{"formula": "Mg3Cr3V2S8", "sg": "C2", "xc": "r2SCAN", "calculated density [g/cm3]": 3.62, "formation energy with respect to competing phases [meV/atom]": 83, "E_coh per atom [eV/atom]": 4.25}
{"formula": "Li2PdSe2", "sg": "Immm", "xc": "PBE", "calculated density [g/cm3]": 4.28, "formation energy with respect to competing phases [meV/atom]": 93, "E_coh per atom [eV/atom]": 3.24}
{"formula": "AgBrCl4", "sg": "Pccm", "xc": "PBE", "calculated density [g/cm3]": 2.07, "formation energy with respect to competing phases [meV/atom]": 37, "E_coh per atom [eV/atom]": 1.79}
{"formula": "Ni3S2Sb2", "sg": "R-3c", "xc": "r2SCAN", "calculated density [g/cm3]": 6.66, "formation energy with respect to competing phases [meV/atom]": 71, "E_coh per atom [eV/atom]": 3.85, "density of states at the Fermi energy [per eV per atom]": 0.37}
{"formula": "CsFeNiSb2", "sg": "Pmma", "xc": "r2SCAN", "calculated density [g/cm3]": 5.74, "formation energy with respect to competing phases [meV/atom]": 132, "E_coh per atom [eV/atom]": 3.24, "density of states at the Fermi energy [per eV per atom]": 0.32}
{"formula": "FeIrO6Pr2", "sg": "P21/c", "xc": "r2SCAN", "calculated density [g/cm3]": 8.44, "formation energy with respect to competing phases [meV/atom]": 29}
{"formula": "cubic dicopper telluride", "xc": "r²SCAN+rVV10", "calculated density [g/cm3]": 7.51, "E_coh per atom [eV/atom]": 3.48, "measured": "Cu2Te (phase not stated): density 7.27 g/cm³, cohesive energy 3.18 eV per atom (heats of formation)"}
{"formula": "dimolybdenum nitride (Mo2N)", "sg": "P42/mnm", "xc": "r2SCAN", "calculated density [g/cm3]": 9.221, "mean nearest-neighbour distance [angstrom]": 2.016, "unit cell dimension a [angstrom]": 5.041, "c-axis length [angstrom]": 2.918, "Mo-site bond length averaged over the 3 nearest neighbours [angstrom]": 2.090, "measured": "Mo2N (cubic, Fm-3m): density 9.46 g/cm³ (298 K)"}
{"formula": "caesium metaarsenite (CsAsO2)", "sg": "Pc", "xc": "r2SCAN", "calculated density [g/cm3]": 4.34, "formation energy with respect to competing phases [meV/atom]": 8, "E_coh per atom [eV/atom]": 3.92}
{"formula": "Be2Ga2Te5", "sg": "C2", "xc": "r2SCAN", "calculated density [g/cm3]": 5.30, "formation energy with respect to competing phases [meV/atom]": 15, "E_coh per atom [eV/atom]": 3.16}
{"formula": "Ba2P2PoS5", "sg": "P1", "xc": "r²SCAN+rVV10", "calculated density [g/cm3]": 4.17, "E_coh per atom [eV/atom]": 4.17}
{"formula": "chalcopyrite AISe", "sg": "I-42d", "xc": "r²SCAN+rVV10", "calculated density [g/cm3]": 5.72, "formation energy with respect to competing phases [meV/atom]": -24, "E_coh per atom [eV/atom]": 3.30, "measured": "density 5.81 g/cm³ (chalcopyrite, X-ray), cohesive energy 3.122 eV per atom (heat of atomization)"}
{"formula": "CaNi2RuB2", "sg": "P6/mmm", "xc": "r2SCAN", "calculated density [g/cm3]": 6.68, "E_coh per atom [eV/atom]": 5.40, "density of states at the Fermi energy [per eV per atom]": 0.28}
{"formula": "alpha-strontium metatantalate", "xc": "r²SCAN+rVV10", "calculated density [g/cm3]": 7.72, "formation energy with respect to competing phases [meV/atom]": -32, "E_coh per atom [eV/atom]": 7.31}
{"formula": "CeNiP", "sg": "P63/mmc", "xc": "r2SCAN", "calculated density [g/cm3]": 7.08, "formation energy with respect to competing phases [meV/atom]": 7, "E_coh per atom [eV/atom]": 5.27, "density of states at the Fermi energy [per eV per atom]": 0.74}
{"formula": "CuPtSc", "sg": "Cmcm", "xc": "r2SCAN", "calculated density [g/cm3]": 10.26, "formation energy with respect to competing phases [meV/atom]": 15, "E_coh per atom [eV/atom]": 5.40, "density of states at the Fermi energy [per eV per atom]": 0.59}
{"formula": "Y2NH2", "sg": "P-3m1", "xc": "PBEsol", "calculated density [g/cm3]": 5.20, "density of states at the Fermi energy [per eV per atom]": 0.30}
{"formula": "CuHMn2O6", "sg": "Pmn21", "xc": "r²SCAN+rVV10", "calculated density [g/cm3]": 5.32, "formation energy with respect to competing phases [meV/atom]": 28, "E_coh per atom [eV/atom]": 4.59}
{"formula": "lead carbodiimide (PbCN2)", "sg": "Pnma", "xc": "r²SCAN+rVV10", "calculated density [g/cm3]": 6.61, "formation energy with respect to competing phases [meV/atom]": 53, "E_coh per atom [eV/atom]": 5.07, "measured": "density 6.8 g/cm³"}
{"formula": "Cl2OTh", "sg": "R3m", "xc": "r²SCAN+rVV10", "calculated density [g/cm3]": 5.83, "E_coh per atom [eV/atom]": 6.16}
{"formula": "GdLu3S6", "sg": "R3", "xc": "PBE", "calculated density [g/cm3]": 5.91, "formation energy with respect to competing phases [meV/atom]": 24, "E_coh per atom [eV/atom]": 5.48}
{"formula": "rhenium diboride (ReB2)", "sg": "Pmmn", "xc": "PBE", "calculated density [g/cm3]": 12.47, "formation energy with respect to competing phases [meV/atom]": 71, "E_coh per atom [eV/atom]": 7.14, "density of states at the Fermi energy [per eV per atom]": 0.29, "measured": "ReB2 (P63/mmc): density 12.7 g/cm³"}
{"formula": "Cl3HfN3Ti2", "sg": "Aea2", "xc": "r²SCAN+rVV10", "calculated density [g/cm3]": 4.17, "formation energy with respect to competing phases [meV/atom]": 28, "E_coh per atom [eV/atom]": 5.83}
{"formula": "GeNa2O6Te", "sg": "P-31c", "xc": "PBE", "calculated density [g/cm3]": 4.51, "formation energy with respect to competing phases [meV/atom]": -38, "E_coh per atom [eV/atom]": 4.21}
{"formula": "CuGaLa", "sg": "Pnma", "xc": "PBEsol", "calculated density [g/cm3]": 7.54, "density of states at the Fermi energy [per eV per atom]": 0.63}
{"formula": "ScSiTe3", "sg": "P-31m", "xc": "r²SCAN+rVV10", "calculated density [g/cm3]": 4.95, "formation energy with respect to competing phases [meV/atom]": -46, "E_coh per atom [eV/atom]": 4.11}
{"formula": "calcium hydroxide chloride (Ca(OH)Cl)", "sg": "P63mc", "xc": "r²SCAN+rVV10", "calculated density [g/cm3]": 2.46, "formation energy with respect to competing phases [meV/atom]": -65, "E_coh per atom [eV/atom]": 4.58}
{"formula": "GaSi2P", "sg": "R3m", "xc": "r2SCAN", "calculated density [g/cm3]": 3.22, "formation energy with respect to competing phases [meV/atom]": 28, "E_coh per atom [eV/atom]": 4.12}
{"formula": "nickelphosphide (trinickel phosphide)", "xc": "r2SCAN", "calculated density [g/cm3]": 8.08, "formation energy with respect to competing phases [meV/atom]": -16, "E_coh per atom [eV/atom]": 4.77, "density of states at the Fermi energy [per eV per atom]": 0.53, "measured": "density 7.833 g/cm³ (x-ray)"}
{"formula": "NiAs2O6", "sg": "P-31m", "xc": "r²SCAN+U", "calculated density [g/cm3]": 5.76, "formation energy with respect to competing phases [meV/atom]": -59}
{"formula": "Ge2Mn2Zr", "sg": "I4/mmm", "xc": "r2SCAN", "calculated density [g/cm3]": 7.35, "E_coh per atom [eV/atom]": 4.40, "density of states at the Fermi energy [per eV per atom]": 0.475}
{"formula": "Li3CrH2O2", "sg": "Cmmm", "xc": "r2SCAN", "calculated density [g/cm3]": 2.77, "formation energy with respect to competing phases [meV/atom]": -23, "E_coh per atom [eV/atom]": 3.79}